[r²SCAN] LuYTaVO8 [#5]: cell volume V (24 atoms) = 284.2 Å³
[r²SCAN] Ag3IO6 [#12]: unit cell volume = 262.2 Å³, number of formula units Z = 2
[LDA] ordered Cd0.5Hg0.5Se [#8]: cell volume = 445.5 Å³, number of atoms in the cell = 16
[r2SCAN+D3(BJ)] Zr3Sn2S5Se5 [P3m1]: unit cell volume = 364.4 Å³, number of atoms in the cell = 15
[r²SCAN] Sc4PdAl12 [#229]: unit cell volume (Z = 2) = 587.9 Å³
[r²SCAN] ScSbS2 [#1]: unit cell volume (8 atoms) = 203.2 Å³, volume per atom = 25.40 Å³
[PBEsol] VCu2 [#71]: cell volume V (Z = 2) = 71.04 Å³
[PBEsol+D3(BJ)] AgCN [#160] (remark: doubtful: it relaxed to a cell whose proportions differ from the given one's by over 8%): cell volume V (hexagonal axes, Z = 3) = 144.3 Å³
[HSE06+D3] IrS2 [#62]: unit-cell volume (Z = 8) = 383.0 Å³
[HSE06] Hf2Nb3RuN6 [Amm2]: unit cell volume (Z = 2) = 262.3 Å³
[WC] Li2ZnSiS4 [#121]: volume of the unit cell (Z = 2) = 303.6 Å³
[r²SCAN] Zr4CoPt [#124]: cell volume (Z = 2) = 231.5 Å³
[MACE-MPA-0 (machine-learned potential)] thortveitite-type Co2P2O7: unit cell volume = 247.6 Å³, number of atoms in the cell = 22, volume per atom = 11.26 Å³
[PBEsol] Au2MnSiS3Te [#8]: cell volume V (16 atoms) = 347.2 Å³
[PBEsol] Ni2TaAl3 [#65]: unit cell volume = 162.0 Å³, number of atoms in the cell = 12, volume per atom = 13.50 Å³
[r2SCAN+rVV10] SrRhBi [P21/c]: cell volume V = 325.7 Å³, number of formula units Z = 4